V2MoSiO6 (space group P1, triclinic) by r2SCAN+U -> magnetic moment per atom 0.20 μ_B/atom
CsIr3O6 (space group Cmcm, orthorhombic) by DFT-r2SCAN -> magnetic moment per atom 0.00 μ_B/atom
Zn2VO4 (space group Imma) by r2SCAN+rVV10 -> magnetic moment per atom 0.00 μ_B/atom
Mg2Ga2AlVS6Se2 (space group Cm) by AM05 -> magnetic moment per atom 0.14 μ_B/atom
La2MnPt4Si3 (space group P-4m2, tetragonal) by DFT-r2SCAN -> magnetic moment per atom 0.00 μ_B/atom
Li6WN4 (space group P4_2/nmc, tetragonal) by HSE06+D3 -> magnetic moment per atom 0.00 μ_B/atom
K3Tl3CrBr8 (space group C2/m) by r2SCAN+U+rVV10 -> magnetic moment per atom 0.27 μ_B/atom
Ta2FeB2 (space group P4/mbm) by DFT-r2SCAN -> magnetic moment per atom 0.00 μ_B/atom
NiSi9 (space group Cmcm, orthorhombic) by DFT-r2SCAN -> magnetic moment per atom 0.00 μ_B/atom
Ru5Co2 (space group C2/m, monoclinic), spins parallel by DFT-HSE06 -> magnetic moment per atom 0.62 μ_B/atom
MnPd7As2Te2 (space group I4/mmm) by DFT-r2SCAN -> magnetic moment per atom 0.37 μ_B/atom
MgBeMn2Te4 (space group R3m, rhombohedral) by HSE12s (remark: not the ground state) -> magnetic moment per atom 1.25 μ_B/atom
LiYbS2 (space group R-3m, rhombohedral) by DFT-r2SCAN -> magnetic moment per atom 0.00 μ_B/atom
MoMnSi (space group P-62m, hexagonal) by DFT-r2SCAN -> magnetic moment per atom 0.32 μ_B/atom
Rb3HgF6 (space group P2_1/c, monoclinic) by DFT-r2SCAN -> magnetic moment per atom 0.00 μ_B/atom
Nb3PoBr3Cl4 (space group P3m1, trigonal) by r2SCAN+rVV10 -> magnetic moment per atom 0.00 μ_B/atom